Within DFT-r2SCAN, CsAgGeF6 [P312, no. 149] is found to have a splitting of the top two valence bands of 0.00 eV.
Ta2VMo6 [C2/m, no. 12] was studied in DFT-r2SCAN, where its unscreened intraband plasma energy equals 6.18 eV, its minimum Drude plasma frequency over polarization directions equals 5.93 eV, its energy of the lowest plasmon mode equals 11.03 eV, its plasmonic figure of merit −ε′/ε″ at 633 nm equals 0.09, its solar-weighted absorptance of an optically thick sample equals 33 % and its VLT (10 nm film) equals 15 %.
Ca2Pd4SnSi3 [P-4m2, no. 115] was studied in DFT-r2SCAN, where its ε2 at 3 eV excluding the intraband (Drude) term equals 4.1 and its ε2 at 5 eV excluding the intraband (Drude) term equals 6.8.
The 193Ir Mössbauer parameters of La2Ir5Ge4 [Fmmm, no. 69] was studied in DFT-r2SCAN, where its average Mössbauer isomer shift (IS) referenced to iridium metal equals -0.38 mm/s.
Ba6Nb5S17 [P1, no. 1] was studied in r²SCAN+rVV10, where its effective mass of holes in a direction inclined at 7° to [111] equals 1.0 m_e, its effective mass of holes in a direction inclined at 20° to [10−1] equals 2.9 m_e and its effective mass of holes in a direction inclined at 11° to [01−1] equals 4.3 m_e.
Within DFT-r2SCAN, BaHf3Ti6C6O6 [C2/m, no. 12] is found to have a V/N of 13.0 Å^3/atom.
Within GW (G0W0 from r²SCAN), Al4CS4 [Cmc2_1, no. 36] is found to have a calculated bandgap energy of 4.03 eV.
P-type conduction in double perovskite Ba2CaMoO6 was studied in r²SCAN + SOC, where its maximum PF/τ at 300 K equals 34 ×10¹⁰ W/(m K² s), its maximum PF/τ at 600 K equals 55 ×10¹⁰ W/(m K² s) and its maximum PF/τ at 900 K equals 62 ×10¹⁰ W/(m K² s).